| compound | symmetry | method | remark | result |
|---|---|---|---|---|
| Bi11NiF36 (bismuth nickel fluoride) | C2 | PBEsol | - | net magnetic moment 0.00 μB per formula unit |
| AgHg(BF4)F6 | R-3 | r2SCAN+rVV10 | - | net moment per formula unit 0.00 μB |
| Np-Rh-Al compound Np2Rh2Al | P4/mbm | PBEsol+SOC | another spin order may be lower | net magnetic moment 5.53 μB/formula unit |
| RuO2 | P42/mnm | PBEsol | - | total magnetic moment 0.00 μB per formula unit |